Computed values

According to GGA-PBEsol, tetragonal Na2Pt2B (P4/mbm) (wavelength: 633, thickness: 10) has a redness a* of 2, a yellowness b* of -16, a chroma C* of 16, a share of sunlight that a flat surface absorbs of 59 %, a transmittance of daylight through a film 10 nm thick of 54 % and a width of the hyperbolic range of photon energy of 0.38 eV.

At the GGA-PBEsol level, cubic MgPdSn (F-43m) (wavelength: 633, thickness: 10) shows a redness a* of 1, a yellowness b* of 57, a chroma C* of 57, a share of sunlight that a flat surface absorbs of 23 %, a transmittance of daylight through a film 10 nm thick of 72 % and a width of the hyperbolic range of photon energy of 0.00 eV.

According to GGA-PBEsol, rhombohedral ordered Hf0.5Zr0.5N (R-3m) (wavelength: 633, thickness: 10) has a redness a* of -3, a yellowness b* of 12, a chroma C* of 13, a share of sunlight that a flat surface absorbs of 12 %, a transmittance of daylight through a film 10 nm thick of 64 % and a width of the hyperbolic range of photon energy of 0.00 eV.

According to r²SCAN, tetragonal CsIr2Bi2 (I4/mmm) (wavelength: 560, thickness: 10) has a redness a* of -4, a yellowness b* of 6, a chroma C* of 7, a share of sunlight that a flat surface absorbs of 62 %, a transmittance of daylight through a film 10 nm thick of 34 % and a width of the hyperbolic range of photon energy of 0.00 eV.